First-principles data

Q: What does DFT-PBEsol give for Ag2CoAu9 (C2/m)?
A: The unit cell volume (24 atoms) is 395.2 Å³.

Task: estimate the DFT-r2SCAN result for rhombohedral ordered MgTe0.25Se0.75 (R-3m).
Answer: cell volume V (hexagonal axes) 1051 Å³ and number of atoms in the cell 48

Q: What does DFT-PBEsol give for Hf4C3O (Cmmm)?
A: The conventional cell volume (16 atoms) is 193.2 Å³ and the volume per atom is 12.08 Å³.

Task: estimate the DFT-PBEsol result for Ca4Zn2Cd2As3P (Pm).
Answer: unit cell volume (12 atoms) 279.3 Å³ and volume per atom 23.27 Å³